DFT (PBEsol) run on Ba₂CaAu in R3m, No. 160, (112̄0) facet, slab thickness = 6.7 Å finished: density of states within about 0.2 eV of the Fermi energy = 1.276 states/eV per atom
r2SCAN+U run on SrIn₂NpF₈ in Pmmm, No. 47 finished: depth of the opposite-spin VBM below the overall VBM = 0.10 eV, CBM offset between the two spin channels = 0.91 eV
r2SCAN meta-GGA run on CaIr₂In₅ in Immm, No. 71 finished: reflection dip wavelength λ_dip = 390 nm, reflectivity at the dip wavelength = 42 %
HSE06 hybrid DFT run on CsRe(CN)₃ in Fm3̄m, No. 225 finished: max abs(m) in Re atomic spheres = 0.69 μB
r2SCAN meta-GGA run on Ca₃AlN₃ in P2₁/c, No. 14 finished: electron effective mass m_n* (density of states) = 0.42 mₑ, CB effective density of states at 300 K = 6.9e+18 cm^-3, energy separation to the next conduction band = 0.15 eV, hole mass = 5.1 mₑ, hole DOS effective mass = 8.7 mₑ, effective density of states for holes at T = 300 K = 6.4e+20 cm^-3
r2SCAN meta-GGA run on HfTi2Ni3PdAs4 in Pm finished: V/N = 15.4 Å^3/atom
r2SCAN meta-GGA run on Ca₃AuAl₃Si₂ in P6̄2m, No. 189 finished: n(Au 5d) per atom summed over filled states = 9.6, DOS-weighted average of E − E_F over occupied Au 5d states = -5.85 eV, n(Al 3p) per atom summed over filled states = 2.5, DOS-weighted average of E − E_F over occupied Al 3p states = -3.64 eV, n(Si 3p) per atom summed over filled states = 3.7, DOS-weighted average of E − E_F over occupied Si 3p states = -2.66 eV
r2SCAN meta-GGA run on Sc₃IrGa₂AlGe₂ in Amm2, No. 38 finished: interband imaginary permittivity ε″ at 0.5 eV = 16, interband imaginary permittivity ε″ at 0.75 eV = 6.3, interband imaginary permittivity ε″ at 1 eV = 9.5, interband imaginary permittivity ε″ at 1.25 eV = 21, interband imaginary permittivity ε″ at 1.5 eV = 18, interband imaginary permittivity ε″ at 2 eV = 20
r2SCAN meta-GGA run on La₂GeS in I4₁/amd, No. 141 finished: bulk modulus B_0 = 66 GPa
r2SCAN meta-GGA run on CuHg₂InS₄ in Cm, No. 8 finished: V/N = 23.6 Å^3/atom
HSE06 hybrid DFT run on LaIn₂BiSe₄ in P2/m, No. 10 finished: calculated smallest direct gap = 0.919 eV, median ħω of optical transitions = 3.255 eV
r2SCAN + spin-orbit coupling run on TaMnFe in Imma, No. 74 finished: magnetocrystalline anisotropy energy per unit volume = 2.73 MJ/m³, E_MCA = 0.35 meV per magnetic atom, magnetic anisotropy field H_K = 6.4 T, κ (magnetic hardness) = 1.73, upper limit of the energy product = 229 kJ/m³, spin contribution to the magnetization = 1.07 T
MACE-MPA-0 (machine-learned potential) run on TiPdCu₂ in Pmmn, No. 59 finished: lowest zone-center optical phonon frequency (negative if imaginary) = 97.20 1/cm
r2SCAN meta-GGA run on Mg₂AgAu₄In in R3̄m, No. 166 finished: zz component of the Mg electric-field-gradient tensor in its principal axis system = 0.13 ×10²¹ V/m², (V_xx − V_yy)/V_zz at the Mg site = 0.00, magnitude of the Mg quadrupole coupling constant = 0.639 MHz, highest Mg NQR frequency = 0.192 MHz, zz component of the Ag electric-field-gradient tensor in its principal axis system = -0.47 ×10²¹ V/m², (V_xx − V_yy)/V_zz at the Ag site = 0.00
r2SCAN meta-GGA run on Cr₂FeIr in Immm, No. 71 finished: zz component of the Cr electric-field-gradient tensor in its principal axis system = -1.59 ×10²¹ V/m², (V_xx − V_yy)/V_zz at the Cr site = 0.88, magnitude of the Cr quadrupole coupling constant = 5.78 MHz, highest Cr NQR frequency = 3.25 MHz, zz component of the Fe electric-field-gradient tensor in its principal axis system = -2.53 ×10²¹ V/m², (V_xx − V_yy)/V_zz at the Fe site = 0.68
r2SCAN meta-GGA run on CaGa2O4 in Pna21 finished: theoretical density = 4.44 g/cm³, signed distance to the hull of all other phases (positive above) = -2 meV atom⁻¹, atomization energy per atom = 5.19 eV per atom